Calculated properties

monoclinic HfO<sub>2</sub> [No. 14], complex formed by Y on the Hf site and N on the O site
functional: PBE0
remark: the host may rearrange around N_O–Y_Hf(+2); the host may rearrange around N_O–Y_Hf(+1)
ε(+/2+) − E<sub>v</sub>: 2.04 eV

film of tetragonal V<sub>5</sub>Si<sub>3</sub>(100) on tetragonal MgF<sub>2</sub>(100)
functional: r2SCAN+rVV10 with HSE06 band edges
remark: this method failed a lab check: a barrier's change between two metals on one substrate
φ<sub>Bn</sub>: 2.33 eV
φ<sub>Bp</sub>: 7.30 eV

amorphous Ti-Si-Ge-La-O (cation ratio Ti:Si:Ge:La = 70:15:9:6)
functional: r2SCAN+rVV10
remark: a learned potential made the glass; this method failed its lab check; its conductivities tend to be low
Allen-Feldman thermal conductivity at 100 K: 0.460 W/(m K)
Allen-Feldman thermal conductivity at 150 K: 0.660 W/(m K)
Allen-Feldman thermal conductivity at 200 K: 0.805 W/(m K)
Allen-Feldman thermal conductivity at 250 K: 0.910 W/(m K)
Allen-Feldman thermal conductivity at 400 K: 1.09 W/(m K)
Allen-Feldman thermal conductivity at 500 K: 1.14 W/(m K)

V<sub>2</sub>CrRbO<sub>7</sub> [No. 13]
functional: r2SCAN+U
net spin moment: 0.27 μ_B/atom

Mg3Ru2IrSn3 [P-62m]
functional: r2SCAN meta-GGA
stiffness coefficient c<sub>11</sub>: 219 GPa
stiffness coefficient c<sub>12</sub>: 97.7 GPa
stiffness coefficient c<sub>13</sub>: 78.0 GPa
stiffness coefficient c<sub>33</sub>: 171 GPa
stiffness coefficient c<sub>44</sub>: 45.2 GPa

V<sub>3</sub>CaO<sub>5</sub> [No. 11]
functional: r2SCAN+U
modulus of rigidity: 89.8 GPa
E: 230 GPa
Poisson's ratio ν: 0.28
density: 4.77 g cm⁻³
bulk modulus: 172 GPa
universal anisotropy index (5G_V/G<sub>R</sub> + K<sub>V</sub>/K<sub>R</sub> − 6): 0.27

amorphous germanium-arsenic-antimony-tellurium (30 at.% Ge, 12 at.% As, 13 at.% Sb and 45 at.% Te)
functional: r2SCAN+rVV10
remark: a learned potential made the glass
Born effective charge averaged over As atoms: -0.49 e
Born effective charge averaged over Ge atoms: 1.76 e
Born effective charge averaged over Sb atoms: 2.61 e
Born effective charge averaged over Te atoms: -1.89 e

Fe<sub>2</sub>O<sub>7</sub>C<sub>2</sub> [No. 14]
functional: r2SCAN+U
net spin moment: 0.00 μ_B/atom

SiTe [C2]
functional: r2SCAN+rVV10 shifted to the HSE06 gap
calculated onset–gap separation (E<sub>onset</sub> − E<sub>gap</sub>): 0.30 eV
direct absorption onset at α = 10 μm⁻¹: 1.34 eV
maximum theoretical PV efficiency for a 0.5-micrometer-thick absorber (direct absorption only): 22.3 %

alpha-V2O5 [Pmmn], C on O's site, site 2a at 0.25 0.25 0.01
functional: r2SCAN+rVV10 with HSE06 band edges
remark: further charges may be stable
emission linewidth at 300 K for hole capture by the +3 charge state: 0.46 eV

KH<sub>3</sub>F<sub>4</sub> [No. 167], free holes
functional: r2SCAN + SOC
remark: The holes are so heavy that they may hop rather than move in bands, which the calculation assumes
absolute Seebeck coefficient S(T = 300 K) at doping level N = 1e+18 cm⁻³: 885 μV K⁻¹
absolute Seebeck coefficient S(T = 300 K) at doping level N = 1e+19 cm⁻³: 686 μV K⁻¹
absolute Seebeck coefficient S(T = 300 K) at doping level N = 1e+20 cm⁻³: 488 μV K⁻¹
absolute Seebeck coefficient S(T = 300 K) at doping level N = 1e+21 cm⁻³: 292 μV K⁻¹

OsPbLi<sub>2</sub>Cl<sub>8</sub> [No. 2]
functional: r2SCAN+rVV10
net spin moment: 0.00 μ_B/atom

Nb<sub>3</sub>N<sub>2</sub> [No. 167]
functional: r2SCAN meta-GGA
a-axis resistivity at 300 K: 49 μΩ·cm
ρ<sub>c</sub>(300 K): 43 μΩ·cm

Ru2I3Br3 [Pm]
functional: r2SCAN+rVV10
Fermi-level density of states: 0.18 per eV per atom

Ir<sub>3</sub>Rh<sub>3</sub>V<sub>2</sub> [No. 187]
functional: PET-MAD-S 1.6 (machine-learned potential)
V/N: 13.6 A^3/atom

MnSiN<sub>2</sub> [No. 33]
functional: r2SCAN and HSE06
stiffness coefficient c<sub>44</sub>: 97.0 GPa
stiffness coefficient c<sub>55</sub>: 79.1 GPa
stiffness coefficient c<sub>66</sub>: 104 GPa